DFT results

| Formula | Symmetry | Functional | Result |
|---|---|---|---|
| antiperovskite Mn3NiN | Pm-3m | r²SCAN | conventional cell volume (5 atoms) 58.40 Å³ |
| LaNi7O12 | Im-3, cubic | CHGNet 0.3.0 (machine-learned potential) | conventional cell volume 391.7 Å³; number of atoms in the cell 40 |
| CsTmBeSe3 | P21/m | r²SCAN+rVV10 | conventional cell volume (Z = 2) 345.2 Å³; volume per atom 28.77 Å³ |
| Cs2CaP2O7 | Cm | r²SCAN | conventional cell volume 399.1 Å³; number of formula units Z 2 |
| Ta2MnRu | P4/mmm, tetragonal | SOGGA | conventional cell volume 58.27 Å³; number of atoms in the cell 4; volume per atom 14.57 Å³ |
| OsGa2 | Fddd | GGA-PBEsol | conventional cell volume 339.1 Å³; number of formula units Z 8 |
| Ag7Ni | C2/m, monoclinic | SevenNet-0 (machine-learned potential) | conventional cell volume (Z = 2) 274.3 Å³ |
| BiInS2 | P2_1/m, monoclinic | HSE06 | conventional cell volume 214.8 Å³; number of atoms in the cell 8 |
| SrAg4Sb4 | I4/m | HSE06 | conventional cell volume (Z = 2) 525.2 Å³ |
| Mo3ReS8 | Imm2 | PBE+D3(BJ) | conventional cell volume 411.7 Å³; number of atoms in the cell 24 |
| CaWO4 | I4_1/a, tetragonal | LDA | conventional cell volume (24 atoms) 292.3 Å³ |
| SrP3 | C2/m, monoclinic | HSE06 | conventional cell volume 358.9 Å³; number of formula units Z 4; volume per atom 22.43 Å³ |
| PdNi2 | P-3m1, trigonal | GGA-PBEsol | conventional cell volume 71.96 Å³; number of formula units Z 2; volume per atom 11.99 Å³ |
| CuPtSbS2 | P3m1, trigonal | HSE06+D3 | conventional cell volume 96.70 Å³; number of formula units Z 1; volume per atom 19.34 Å³ |
| CSi7 | R3m, rhombohedral | GGA-PBEsol | conventional cell volume (hexagonal axes) 421.1 Å³; number of atoms in the cell 24 |
| Si2Te | Cmcm, orthorhombic | optB88-vdW | conventional cell volume 315.2 Å³; number of atoms in the cell 12 |